Computed values

crystal & symmetry & case & theory & remark & result & expt. \\
\hline
KEr(SO4)2 & P21/c & at 300 K & DFT-r2SCAN & - & wavenumber below which vibrational modes carry 50% of the heat current 44 cm-1 & - \\
hexagonal Zr(0001)/rhombohedral Sr$_3$V$_2$O$_8$(0001) junction & - & - & r2SCAN+rVV10 & this method failed a lab check: work of separation & work of separation 1.56 J m-2 & - \\
rocksalt CaSe & - & - & rev-vdW-DF2 & - & isotropic shear modulus 35.2 GPa; E$_{iso}$ 86.0 GPa; isotropic Poisson's ratio 0.220; elastic constant C$_{11}$ 118 GPa; elastic constant C$_{12}$ 17.7 GPa; elastic constant C$_{13}$ 17.7 GPa & - \\
ZrVAl & Imma & - & DFT-r2SCAN & - & 44 component of the elastic stiffness tensor in Voigt notation 78.7 GPa; 55 component of the elastic stiffness tensor in Voigt notation 86.3 GPa; 66 component of the elastic stiffness tensor in Voigt notation 74.0 GPa & - \\
Rb2CuNiCl6 & I4/mmm & - & r2SCAN+U & - & energy above the convex hull 35 meV per atom; ρ 3.51 g/cm³ & - \\
calcite-type CO$_3$Sr & - & - & r2SCAN+U & - & ρ 3.40 g/cm³; energy relative to competing phases 53 meV per atom & CO3Sr (strontianite, Pnma): density = 3.75 g/cm³ (given as specific gravity) \\
monoclinic BiScO$_3$(010)/tetragonal BaTiO$_3$(110) junction & - & - & r2SCAN+rVV10 & - & work of separation 2.04 J m-2; shortest film–substrate distance 1.92 Å & - \\
LaPd$_5$ intermetallic & P6/mmm & (10-10) surface plane, Pd-terminated, with 2 Pd beneath and, on the other side, LaPd-terminated, with Pd beneath & DFT-r2SCAN & - & average surface energy 1.46 J m-2; average isotropic surface stress (positive = tensile) 0.7 N/m & - \\